Calculated properties

We ran r2SCAN on CaMgF4 (C2/c) and found that its electron mass (at 3° from c) is 0.56 m_e and its electron mass (across that direction) is 0.59 m_e.
We ran r2SCAN+rVV10 on K2EuMgSb2 (Pmc21) and found that its electron mass (along a) is 0.36 m_e, its electron mass (along c) is 0.47 m_e and its electron mass (along b) is 1.2 m_e.
When YMoN3 (yttrium molybdenum nitride) (Cmcm) is calculated with r2SCAN, the electron mass (along a) is 0.49 m_e and the electron mass (along c) is 0.79 m_e.
We ran r2SCAN+rVV10 on CsNI (C2/m) and found that its electron mass (along c) is 2.7 m_e and its electron mass (along b) is 3.8 m_e.